Computed values

AsS (Pbcn) was studied in r2SCAN+SOC, where its spin-splitting energy ΔE (VB) equals 0.00 meV, its spin-splitting parameter α of the valence band equals 0.00 eV Å, its conduction-electron spin splitting equals 0.00 meV and its spin-splitting coefficient α_CB equals 0.00 eV Å.
U2PuN3 (Immm) was studied in r²SCAN, where its Drude plasma energy ħΩ_p equals 1.95 eV, its root-mean-square Fermi velocity equals 1.91 ×10⁵ m/s, its electrical resistivity times electron MFP equals 26.9 ×10⁻¹⁶ Ω m², its lowest plasma frequency ω_p equals 1.62 eV, its Drude plasma energy (maximum over directions) equals 2.11 eV and its resistivity scaling figure of merit ρλ for the best axis equals 20.9 ×10⁻¹⁶ Ω m².
Within r2SCAN+rVV10, non-crystalline Zn0.53In0.34Al0.13O1.235 (remark: a learned potential made the glass; this method failed its lab check; its conductivities tend to be low) is found to have an Allen–Feldman thermal conductivity κ_AF at 300 K of 0.742 W m-1 K-1 and a thermal diffusivity at 300 K of 0.286 mm²/s.
Within r²SCAN, La2Pd6P3 (P-62m) is found to have an elastic shear modulus of 48.6 GPa, an E of 130 GPa, a Poisson's ratio ν of 0.33, a calculated density of 8.39 g cm⁻³, a K of 129 GPa and an elastic anisotropy (universal index) of 0.04.
Fr2AgAlF6 (Fm-3m) was studied in HSE, where its calculated min. direct gap equals 5.53 eV, its calculated band gap including spin-orbit coupling equals 5.44 eV and its calculated direct gap E_g,dir with spin-orbit coupling included equals 5.44 eV.
Within r2SCAN+rVV10, HfB2(10-11) [P6/mmm]/BaTiO3(11-20) [R3m] is found to have a closest atomic contact across the interface of 1.49 angstrom and an interface dipole potential of 0.83 eV.
Tl2TiTa2WO11 (C2/c) was studied in r²SCAN, where its calculated density equals 9.35 g cm⁻³, its E_compound − E_competing phases equals 50 meV per atom and its cohesive energy E_c equals 6.33 eV/atom.
Within r²SCAN, Ni4B3 (C2/c) is found to have a calculated electronic band gap of 0.0 eV.
LiHg2TlTe4 (I-42m) was studied in SG4, where its elastic stiffness constant C33 equals 41.09 GPa, its elastic stiffness constant C44 equals 13.86 GPa, its ν_H equals 0.347, its speed of sound (longitudinal, polycrystalline) equals 2.537 km s⁻¹, its shear sound speed (polycrystalline) equals 1.228 km s⁻¹ and its Debye temperature (elastic) equals 127.0 K.
Y2Ru2O7(110) surface (Fd-3m) (terminated by half a layer of YRu, with 2 O beneath, from the bulk band edges) was studied in HSE, where its surface ionization potential equals 5.3 eV.
Within HSE, Mg3Sb2O8 (R-3m) is found to have a V/N of 12 Å³/atom.
Within r2SCAN+rVV10 with HSE06 band edges, a C_Bi center in La3Cu3Bi4 (I-43d) (in the growth environment that most promotes this defect) is found to have a formation energy ΔE_f with the Fermi level at the center of the bandgap of 4.09 eV.